DFT results

crystal  space group  functional  density [g/cc]  average nearest-neighbour interatomic distance [Å]  cell length a [Å]  c-axis lattice parameter [Å]  avg. NN distance at the Mg site (4 neighbors) [Å]
rhombohedral Cd4MgSe2Te3  No. 160  r2SCAN  5.226  2.706  4.505  55.03  2.723